Q: What does r2SCAN+rVV10 give for Cs3CaSn2Br9 (P-3c1)?
A: The unit-cell volume is 1128 Å³ and the number of atoms in the cell is 30.

Q: What does hybrid DFT (HSE06) give for LaTeF (C2/m)?
A: The unit-cell volume is 344.9 Å³, the number of formula units Z is 4 and the volume per atom is 28.74 Å³.

Q: What does DFT (r2SCAN) give for Pd6GeSb2 (P-62m)?
A: The unit cell volume is 150.7 Å³ and the number of formula units Z is 1.

Q: What does DFT (PBE) give for Co2NiAs3 (P63/mcm)?
A: The cell volume (12 atoms) is 168.0 Å³.

Q: What does hybrid DFT (HSE06) give for LiWSbO6 (Pbcn)?
A: The volume of the unit cell (36 atoms) is 410.8 Å³.

Task: estimate the PET-OMat-S (machine-learned potential) result for PdPt4Ni3 (I4/mmm).
Answer: volume of the conventional unit cell (Z = 2) 221.9 Å³

Task: estimate the DFT (r2SCAN) result for InBNSb (P3m1).
Answer: unit-cell volume 69.59 Å³ and number of atoms in the cell 4

Task: estimate the vdW-DF2 result for beta-Zr (Im-3m).
Answer: cell volume 48.40 Å³ and number of atoms in the cell 2

Task: estimate the DFT (r2SCAN) result for Mn3B4 (Immm).
Answer: volume of the conventional unit cell (14 atoms) 113.8 Å³

Task: estimate the hybrid DFT (HSE06) result for Mg2Ge3S3Se2 (R-3m).
Answer: unit cell volume (hexagonal axes, 30 atoms) 604.9 Å³

Q: What does r2SCAN+SOC give for Ti2GaGe3 (Amm2)?
A: The conventional cell volume (12 atoms) is 190.4 Å³ and the volume per atom is 15.87 Å³.

Q: What does DFT (PBEsol) give for BaCaSn2Te4 (P2/m)?
A: The cell volume is 273.4 Å³ and the number of atoms in the cell is 8.

Task: estimate the TM result for Mg3S2Se (Cm).
Answer: unit cell volume 563.7 Å³, number of atoms in the cell 24 and volume per atom 23.49 Å³

Task: estimate the DFT (PBEsol) result for Ca6SiGeO2 (Fm-3m).
Answer: unit-cell volume (40 atoms) 815.0 Å³

Task: estimate the DFT (PBEsol) result for Zn4SSe3 (Pc).
Answer: unit cell volume (16 atoms) 345.4 Å³

Task: estimate the DFT (r2SCAN) result for Y2Co2Ga (Immm).
Answer: cell volume V (Z = 2) 188.5 Å³

Q: What does DFT (PBE) give for ScInN2 (P3m1)?
A: The cell volume is 146.2 Å³ and the number of formula units Z is 3.

Q: What does DFT (LDA) give for orthorhombic rhodium germanide?
A: The unit cell volume (8 atoms) is 116.3 Å³ and the volume per atom is 14.54 Å³.

Q: What does MACE-MPA-0 (machine-learned potential) give for PtRuGeSi (Pmn21) (remark: doubtful: it relaxed to a cell whose proportions differ from the given one's by over 8%)?
A: The cell volume V (8 atoms) is 121.9 Å³ and the volume per atom is 15.24 Å³.

Task: estimate the DFT (r2SCAN) result for Ag3BO3 (silver orthoborate) (R32).
Answer: cell volume V (hexagonal axes, Z = 3) 280.6 Å³

Task: estimate the r2SCAN+D3(BJ) result for P2Te3 (C2/m).
Answer: unit cell volume (10 atoms) 259.2 Å³

Task: estimate the DFT (PBEsol) result for Co2Pt2GeSi3 (Pm).
Answer: unit-cell volume 106.9 Å³ and number of formula units Z 1

Q: What does PET-OMat-S (machine-learned potential) give for Ca2AuGe (Amm2)?
A: The cell volume is 201.2 Å³ and the number of formula units Z is 2.

Task: estimate the DFT (r2SCAN) result for γ-molybdenum monocarbide (P-6m2).
Answer: volume of the conventional unit cell (2 atoms) 20.68 Å³ and volume per atom 10.34 Å³